Simulation summary

Q: What does r2SCAN+rVV10 with HSE06 band edges give for interstitial H in MgHg3S4 in P-43m (in the growth that favours it most)?
A: The formation energy with Fermi level at valence band top (charge +1) is -0.05 eV and the formation energy with Fermi level at valence band top (charge 0) is 1.31 eV.

Task: estimate the r2SCAN+rVV10 result for KCuCl₄ in #14.
Answer: distance to the next valence band 0.00 eV

Task: estimate the r²SCAN result for Ce4Mg7Ge6 in C2/m.
Answer: magnetic moment 0.32 μB/atom

Q: What does HSE06 give for BeZnSi₂As₄ in #7?
A: The calculated band gap is 1.67 eV.

Q: What does mTASK give for C₂H₈IN in #12 (1.5 GPa)?
A: The calculated smallest direct gap is 8.050 eV.

Task: estimate the N12 result for InAuCu2Sn8 in I4/mmm.
Answer: density of states within about 0.4 eV of the Fermi level 0.433 states/eV per atom

Task: estimate the HSE06 result for the (100) surface plane of α-Cu(IO₃)₂ (terminated by O over O and O, from the bulk band edges).
Answer: surface electron affinity 4.49 eV

Q: What does r2SCAN with HSE06 band edges give for S replacing F in BiB₂O₄F in #145?
A: The zero phonon line (electron capture at charge 0) is 3.58 eV, the relaxation energy (electron capture at charge 0) is 0.95 eV, the mean phonon energy (electron capture at charge 0) is 64 meV, the lower bound on the Huang Rhys factor (electron capture at charge 0) is 15.0, the classical barrier to nonradiative capture (electron capture at charge 0) is 1.82 eV and the emission peak if radiative (electron capture at charge 0) is 2.63 eV.

Q: What does r²SCAN give for Ni7Cu3 in C2/m?
A: The plasma frequency is 5.73 eV, the rms Fermi velocity is 4.25 ×10⁵ m/s, the resistivity times mean free path is 8.25 ×10⁻¹⁶ Ω m², the lowest plasma frequency is 5.47 eV, the highest plasma frequency is 6.03 eV and the resistivity times mean free path along best axis is 7.26 ×10⁻¹⁶ Ω m².

Q: What does r2SCAN+rVV10 shifted to the HSE06 gap give for ordered CsI₀.₅Br₀.₅ in #166?
A: The onset of direct absorption at 1 per μm is 5.05 eV, the calculated onset above band gap is 0.04 eV, the onset of direct absorption at 10 per μm is 5.59 eV, the direct absorption at 589 nm is 0.00 per μm and the efficiency of an ideal solar cell 0.5 μm thick by direct absorption is 0.0 %.

Q: What does r2SCAN+U give for Sr₃FeScO₆ in #167 (300 K)?
A: The lattice thermal conductivity (a) is 4.3 W/(m K), the lattice thermal conductivity (b) is 4.3 W/(m K) and the lattice thermal conductivity (c) is 9.3 W/(m K).

Task: estimate the LDA result for Sn replacing In (site 1 of 7) in Ti₅In₁₁ in #99 (substituted fraction x = 1/22) (remark: doubtful: it includes the strain energy of another functional's geometry).
Answer: substitution energy 0.20 eV

Task: estimate the r²SCAN result for Zr₇Bi in #225.
Answer: formation energy -0.10 eV/atom

Task: estimate the r²SCAN result for Ba₈Ge₂Si in #12.
Answer: elastic constant (C46) -1.9 GPa

Q: What does r²SCAN give for Zn₂VIO₇ in #7?
A: The elastic constant (C46) is -1.8 GPa.

Task: estimate the r²SCAN result for Mn₄CoPt₁₅ in #123.
Answer: sizes of spin moments (with spin-orbit coupling, Mn) 4.06 μB, sizes of spin moments (with spin-orbit coupling, Co) 2.35 μB, sizes of spin moments (with spin-orbit coupling, Pt) 0.23 μB and net spin moment (with spin-orbit coupling) 21.67 μB per formula unit

Task: estimate the GW (G0W0@r2SCAN) result for MgNiSnO4 in Imma.
Answer: quasiparticle weight at valence top 0.73 and quasiparticle weight at conduction bottom 0.83

Q: What does r²SCAN give for Co2IrPd in P4/mmm?
A: The plasma frequency is 6.35 eV, the rms Fermi velocity is 5.23 ×10⁵ m/s, the resistivity times mean free path is 7.53 ×10⁻¹⁶ Ω m², the lowest plasma frequency is 5.32 eV, the highest plasma frequency is 6.81 eV and the resistivity times mean free path along best axis is 6.37 ×10⁻¹⁶ Ω m².

Q: What does r²SCAN give for Ba3ScAl2O8 in C2/m?
A: The electron mass (at 8° from [101]) is 1.3 m_e, the electron mass (along b) is 4.7 m_e and the electron mass (at 25° from [10−1]) is 9.7 m_e.

Q: What does PET-OMat-S (machine-learned potential) give for ordered In₀.₅Al₀.₅P in #122 (under biaxial strain of -3% in the (001) plane)?
A: The energy relative to the unstrained cell is 14.60 meV/atom and the mean in-plane stress, positive in tension is -3.458 GPa.

Q: What does r²SCAN give for Pd₂CrSe₄ in #91?
A: The states at the Fermi level per eV per atom of its element (Pd 4d) is 0.40, the states at the Fermi level per eV per atom of its element (Cr 3d) is 0.21 and the states at the Fermi level per eV per atom of its element (Se 4p) is 0.37.

Q: What does r²SCAN give for Sr₃Au₉Ge₂ in #58?
A: The plasma frequency is 3.23 eV, the rms Fermi velocity is 4.80 ×10⁵ m/s, the resistivity times mean free path is 24.7 ×10⁻¹⁶ Ω m², the lowest plasma frequency is 2.75 eV, the highest plasma frequency is 3.97 eV and the resistivity times mean free path along best axis is 17.3 ×10⁻¹⁶ Ω m².

Task: estimate the r²SCAN result for Sc₂Pt₉Ge in #123.
Answer: reflectance (450 nm) 61 %, reflectance (550 nm) 58 %, reflectance (633 nm) 55 % and reflectance (650 nm) 55 %

Q: What does r2SCAN+D3(BJ) give for an isolated sheet of 2H-SnS₂ in #164 (5-layer)?
A: The cleavage energy is 0.30 J/m2.